Computed values

At the r²SCAN level, Sr9Lu3ScGa2O18 (space group No. 165) shows a crystal density of 6.28 g/cc, an energy relative to the most stable decomposition products of 50 meV per atom and a cohesive energy (E_coh) of 5.84 eV per atom. At the r²SCAN level, Ba2TaO4 (space group No. 139) shows a crystal density of 7.69 g/cc, an energy relative to the most stable decomposition products of 36 meV per atom, a cohesive energy (E_coh) of 6.37 eV per atom and a Fermi-level density of states of 0.29 per eV per atom. According to r2SCAN+rVV10, CsSc12In11Ta4Se36 (space group No. 2) has a crystal density of 4.93 g/cc, an energy relative to the most stable decomposition products of 124 meV per atom and a cohesive energy (E_coh) of 4.53 eV per atom. At the GGA-PBEsol level, LaPtIn (space group No. 189) shows a crystal density of 10.70 g/cc and a Fermi-level density of states of 0.77 per eV per atom. According to r2SCAN+U, Ni2P5O16 (space group No. 13) has a crystal density of 2.98 g/cc and a K of 45.2 GPa. According to r2SCAN+rVV10, Mn3CoSb5 (space group No. 186) has a crystal density of 7.25 g/cc, an energy relative to the most stable decomposition products of 104 meV per atom, a cohesive energy (E_coh) of 3.37 eV per atom and a Fermi-level density of states of 0.45 per eV per atom. At the r²SCAN level, pyrochlore yttrium ruthenate shows a crystal density of 6.25 g/cc, an energy relative to the most stable decomposition products of -38 meV per atom and a cohesive energy (E_coh) of 6.15 eV per atom. At the r²SCAN level, Cu2InBSe4 (space group No. 82) shows a crystal density of 5.74 g/cc, an energy relative to the most stable decomposition products of 51 meV per atom and a cohesive energy (E_coh) of 3.66 eV per atom. According to r²SCAN, Zr4W4Re5 (space group C2/m) has a crystal density of 14.81 g/cc, an energy relative to the most stable decomposition products of 42 meV per atom, a cohesive energy (E_coh) of 7.36 eV per atom and a Fermi-level density of states of 0.60 per eV per atom. According to r²SCAN, BeB3N4 (space group P-43m) has a crystal density of 3.26 g/cc, an energy relative to the most stable decomposition products of 282 meV per atom, a cohesive energy (E_coh) of 6.20 eV per atom and a Fermi-level density of states of 0.25 per eV per atom. At the r2SCAN+rVV10 level, non-crystalline Sb9Se91 shows a mass per unit volume of 4.447 g/cc and an average distance between bonded atoms of 2.435 Å. At the r²SCAN level, Ca3Ga3As4 (space group No. 12) shows a crystal density of 4.16 g/cc, an energy relative to the most stable decomposition products of 38 meV per atom and a cohesive energy (E_coh) of 3.54 eV per atom. According to r2SCAN+rVV10, TaPd2Se4 (space group C2/m) has a crystal density of 7.64 g/cc, an energy relative to the most stable decomposition products of 81 meV per atom, a cohesive energy (E_coh) of 4.58 eV per atom and a Fermi-level density of states of 0.07 per eV per atom. According to r2SCAN+rVV10, CsScO2 (space group No. 15) has a crystal density of 3.69 g/cc, an energy relative to the most stable decomposition products of 201 meV per atom and a cohesive energy (E_coh) of 5.44 eV per atom. According to r2SCAN+rVV10, ordered In0.75Al0.25Bi (space group No. 121) has a crystal density of 6.92 g/cc, an energy relative to the most stable decomposition products of 8 meV per atom, a cohesive energy (E_coh) of 2.76 eV per atom and a Fermi-level density of states of 0.01 per eV per atom. At the r2SCAN+U level, BaCr10O15 (space group No. 64) shows a crystal density of 5.39 g/cc and an energy relative to the most stable decomposition products of 39 meV per atom.